Simulation summary

BaIrO6Sb in No. 149 | r2SCAN and HSE06 | strongest infrared line: 435 cm-1 | strongest infrared line's intensity: 2401 km/mol | total infrared intensity: 5929 km/mol | highest polar longitudinal frequency: 686 cm-1
Ge–Sb–Te–Se glass (42 at.% Ge, 24 at.% Sb, 11 at.% Te and 23 at.% Se) | r2SCAN+rVV10 (remark: a learned potential made the glass) | density: 5.36 g/cm³